Simulation summary

Formula; Space group; Functional; Remark; Magnetic moment [μB/formula unit]
BiScO3; R3c; r²SCAN; -; 0.00
C6H12CuN2O8; Fdd2; r2SCAN+rVV10; -; 1.00
Zr6TaIn3C6Bi2; P3m1; r2SCAN+rVV10; -; 0.00
SrGeN2; P21/c; r²SCAN; -; 0.00
Cu2ZnTiTe4; P31; r²SCAN; -; 0.00
PbTh3O8; P4/nbm; HSE06; -; 0.00
GaRh3O6; Pc; r²SCAN; -; 0.00
Fe3Pt3Sb2As; P-6; r²SCAN; another spin order may be lower; 8.55